First-principles data

## CuMnAs (space group #129), -2% biaxial strain parallel to (001)
BLYP results
remark: not the ground state
net moment: 0.82 μB/atom

## stibnite Sb2S3 (space group Pnma), Sb vacancy, site 4c at 0.03 0.25 0.17
r²SCAN+rVV10 with HSE06 band edges results
zero phonon line (electron capture at charge +2): 1.56 eV
relaxation energy (electron capture at charge +2): 0.30 eV
mean phonon energy (electron capture at charge +2): 29 meV
lower bound on the Huang Rhys factor (electron capture at charge +2): 10.4
classical barrier to nonradiative capture (electron capture at charge +2): 1.30 eV
emission peak if radiative (electron capture at charge +2): 1.26 eV

## Ni2Sb3As (space group Pm)
DFT-r2SCAN results
interband ε2 (0.5 eV): 36
interband ε2 (0.75 eV): 26
interband ε2 (1 eV): 24
interband ε2 (1.25 eV): 24
interband ε2 (1.5 eV): 29
interband ε2 (2 eV): 35

## WMoO4 (space group #65), temperature: 300, mass of: Mo, mass: 45.0
Boltzmann equation in r²SCAN+U, with Mo's mass set to 45 results
mean width of the phonons, as a share of their frequency, at 300 K by the Boltzmann equation in r2SCAN+U, with one element's mass changed: 0.86 %
share of the lattice thermal conductivity that is tunnelling between modes at 300 K by the Boltzmann equation in r2SCAN+U, with one element's mass changed: 0.48 %
share of the heat-carrying phonons' scattering that is by four-phonon collisions at 300 K by the Boltzmann equation in r2SCAN+U, with one element's mass changed: 3.6 %
free path beyond which half of the heat is carried at 300 K by the Boltzmann equation in r2SCAN+U, with one element's mass changed: 70.0 nm

## Mn13Al4Sb2Si2O28 (space group #12)
r²SCAN+U results
bulk modulus: 143 GPa

## DyZrHg2 (space group #225)
Meep, on r²SCAN results
contrast of the mask's dense lines: 94.4 %
mask's difference in best focus between two pitches: 9.2 nm

## C10H8P3O6V (space group C2)
rVV10 results
volume: 11.8 Å³/atom

## NaIn2SbTe2 (space group I-4m2)
DFT-PBEsol results
elastic constant C33: 39.27 GPa
elastic constant C44: 3.30 GPa
Poisson's ratio (Hill average): 0.387
longitudinal speed of sound in a polycrystal: 2.794 km/s
transverse speed of sound in a polycrystal: 1.200 km/s
elastic Debye temperature: 121.2 K

## Mg4InSn4 (space group #87)
DFT-r2SCAN results
electrons per atom (filled shells, In 5s): 1.6
band centre from the Fermi level (filled shells, In 5s): -5.33 eV
electrons per atom (filled shells, In 5p): 2.7
band centre from the Fermi level (filled shells, In 5p): -3.00 eV
electrons per atom (filled shells, Sn 5s): 1.8
band centre from the Fermi level (filled shells, Sn 5s): -6.82 eV

## CaGe4O9 (space group #5), n-type carriers
r²SCAN + spin-orbit coupling results
Seebeck coefficient at 300 K (doping 1e+18 per cm³): -364 μV/K
Seebeck coefficient at 300 K (doping 1e+19 per cm³): -178 μV/K
Seebeck coefficient at 300 K (doping 1e+20 per cm³): -52 μV/K

## YRuGe (space group #62)
DFT-r2SCAN results
field gradient Vzz (Y): 3.03 ×10²¹ V/m²
field gradient's asymmetry (Y): 0.76
field gradient Vzz (Ru): 5.91 ×10²¹ V/m²
field gradient's asymmetry (Ru): 0.20
quadrupole coupling size (Ru): 65.7 MHz
highest NQR line (Ru): 19.6 MHz

## Ca2InBi6 (space group #12)
r²SCAN+rVV10 results
states at Fermi level with spin-orbit coupling: 0.49 per eV per atom

## La2WO4(TeO3)2 (space group C2/c)
r²SCAN + spin-orbit coupling results
valence spin splitting: 0.00 meV
valence spin splitting coefficient α: 0.00 eV Å
conduction spin splitting: 0.00 meV
conduction spin splitting coefficient α: 0.00 eV Å

## B5P3AsSb (space group #160)
DFT-PBEsol results
elastic constant C44: 117.6 GPa
Poisson's ratio (Hill average): 0.155
Vickers hardness (empirical estimate): 19.71 GPa
longitudinal speed of sound in a polycrystal: 8.581 km/s
transverse speed of sound in a polycrystal: 5.484 km/s
elastic Debye temperature: 760.1 K

## Ti2TaNb3 (space group #156)
MACE-MPA-0 (machine-learned potential) results
lowest optical phonon at the zone centre (negative if imaginary): 85.08 cm⁻¹

## Mg3Ru3Ge2Si (space group #189)
DFT-r2SCAN results
absorption of a small sphere in water (400 to 700 nm): 11 μm²/μm³
absorption of a small sphere in water (700 to 1350 nm): 6.1 μm²/μm³

## Ta4Pd3Te16 (space group #12)
r²SCAN+rVV10 results
plasma frequency: 1.83 eV
rms Fermi velocity: 2.89 ×10⁵ m/s
resistivity times mean free path: 50.8 ×10⁻¹⁶ Ω m²
lowest plasma frequency: 0.82 eV
highest plasma frequency: 2.63 eV
resistivity times mean free path along best axis: 29.5 ×10⁻¹⁶ Ω m²

## Zr2WCo3 (space group #166)
DFT-r2SCAN results
mean spins with what they induce (Co): 1.05 μB

## NaLa12Sn2VO24 (space group #1)
DFT-r2SCAN results
energy of formation: -3.23 eV/atom

## (10-10)-oriented SmRhIn surface (space group #189), Sm-terminated, with Rh beneath
DFT-r2SCAN results
surface energy: 1.27 J/m2

## NiCo(PO4)2 (space group #11)
r²SCAN+U results
largest spin moment within a sphere: 3.02 μB

## lanthanum copper oxyselenide (102)/gallium arsenide (100) junction, coincidence cell 2
r²SCAN+rVV10 results
work of separation: 0.875 J/m²
shortest distance across: 1.90 Å
interface dipole: -1.04 eV

## ZnMnIrO6 (space group #163)
r²SCAN+U results
electron mass (in the ab plane): 2.7 m_e
electron mass (along c): 4.9 m_e

## NaCa2IO6 (space group P21/c), Ca vacancy
r²SCAN with HSE06 band edges results
zero phonon line (electron capture at charge -1): 2.70 eV
relaxation energy (electron capture at charge -1): 1.55 eV
mean phonon energy (electron capture at charge -1): 58 meV
lower bound on the Huang Rhys factor (electron capture at charge -1): 26.9
classical barrier to nonradiative capture (electron capture at charge -1): 0.21 eV
emission peak if radiative (electron capture at charge -1): 1.14 eV